First-principles data

Formula; Symmetry; Case; Functional; min. optical phonon freq. at Γ (imag. as negative) [1/cm]
AuAgIn3Sn; Pmm2; at a pressure of 3 GPa; HSE; 50.91